Computed values

DFT-HSE06 predicts that ThAm2O6 [P-3m1] has a calculated least direct gap of 1.35 eV.
r²SCAN+rVV10 gives CsTlTcBr6 [C2] a calculated least direct gap of 1.63 eV and a calculated band gap with spin-orbit coupling of 1.54 eV.
DFT-HSE06 predicts that Cs2CuMoS4 [Fddd] has a calculated least direct gap of 1.21 eV.
DFT-HSE06 gives RbSnIO6 [P6_322] a calculated least direct gap of 4.34 eV, a calculated band gap with spin-orbit coupling of 4.19 eV and a calculated least direct gap with spin-orbit coupling of 4.34 eV.
DFT-HSE06 predicts that TaNbO2N2 [P2_1] has a calculated least direct gap of 3.06 eV and a calculated band gap with spin-orbit coupling of 2.87 eV.
DFT-HSE06 predicts that CdIBr [P3m1] has a calculated least direct gap of 3.23 eV, a calculated band gap with spin-orbit coupling of 2.81 eV and a calculated least direct gap with spin-orbit coupling of 2.85 eV.
DFT-HSE06 predicts that Bi2TeS2 [R-3m] has a calculated least direct gap of 1.81 eV.
DFT-HSE06 predicts that AlVO4 [P-1] has a calculated least direct gap of 4.88 eV, a density of 3.34 g/cm³ and an energy above competing phases of -35 meV/atom.